DFT results

AgGa<sub>5</sub>Se<sub>8</sub> in P-42m, No. 111 (at 600 K) was studied in r2SCAN+rVV10, where its lattice thermal conductivity within one 100 nm grain (a) equals 1.4 W/(m K), its lattice thermal conductivity within one 100 nm grain (b) equals 1.4 W/(m K) and its lattice thermal conductivity within one 100 nm grain (c) equals 0.33 W/(m K).
BaFe<sub>2</sub>O<sub>4</sub> (barium monoferrite) in Cmc2<sub>1</sub>, No. 36 (at 300 K) was studied in r2SCAN+U, where its lattice thermal conductivity within one 100 nm grain (a) equals 1.6 W/(m K), its lattice thermal conductivity within one 100 nm grain (b) equals 1.5 W/(m K) and its lattice thermal conductivity within one 100 nm grain (c) equals 1.8 W/(m K).
Within r2SCAN meta-GGA, alpha-B2O3 in P3121 (at 600 K) is found to have a lattice thermal conductivity within one 100 nm grain (a) of 5.7 W/(m K), a lattice thermal conductivity within one 100 nm grain (b) of 5.7 W/(m K) and a lattice thermal conductivity within one 100 nm grain (c) of 3.0 W/(m K).
Within r2SCAN meta-GGA, K3B6O10Br in R3m (at 300 K) is found to have a lattice thermal conductivity within one 100 nm grain (a) of 2.0 W/(m K), a lattice thermal conductivity within one 100 nm grain (b) of 2.0 W/(m K) and a lattice thermal conductivity within one 100 nm grain (c) of 1.8 W/(m K).
Within r2SCAN+U, Na<sub>4</sub>FePtO<sub>6</sub> in C2, No. 5 (at 600 K) is found to have a lattice thermal conductivity within one 100 nm grain (a) of 2.6 W/(m K), a lattice thermal conductivity within one 100 nm grain (b) of 2.4 W/(m K) and a lattice thermal conductivity within one 100 nm grain (c) of 1.8 W/(m K).
Cu<sub>2</sub>ZnO<sub>4</sub> in I4<sub>1</sub>/amd, No. 141 (at 300 K) was studied in r2SCAN meta-GGA, where its lattice thermal conductivity within one 100 nm grain (a) equals 21 W/(m K), its lattice thermal conductivity within one 100 nm grain (b) equals 21 W/(m K) and its lattice thermal conductivity within one 100 nm grain (c) equals 3.2 W/(m K).
Within r2SCAN meta-GGA, MgGe(BO3)2 in R-3 (at 600 K) is found to have a lattice thermal conductivity within one 100 nm grain (a) of 8.5 W/(m K), a lattice thermal conductivity within one 100 nm grain (b) of 8.5 W/(m K) and a lattice thermal conductivity within one 100 nm grain (c) of 4.5 W/(m K).
Within r2SCAN meta-GGA, EuHCl (europium hydride chloride) in P4/nmm, No. 129 (at 600 K) is found to have a lattice thermal conductivity within one 100 nm grain (a) of 1.6 W/(m K), a lattice thermal conductivity within one 100 nm grain (b) of 1.6 W/(m K) and a lattice thermal conductivity within one 100 nm grain (c) of 0.86 W/(m K).